{"formula": "Ga2SiS", "sg": "I-42d, #122", "xc": "a fit to the RPA's screening (on r²SCAN's bands)", "inverse screening length μ [Å⁻¹]": 1.21}
{"formula": "Li3Zn2Be8B3O16", "sg": "P-4", "xc": "a fit to the RPA's screening (on r²SCAN's bands)", "inverse screening length μ [Å⁻¹]": 1.51}
{"formula": "TlGaTe2", "sg": "I4/mcm, #140", "xc": "a fit to the RPA's screening (on r²SCAN's bands)", "inverse screening length μ [Å⁻¹]": 1.17}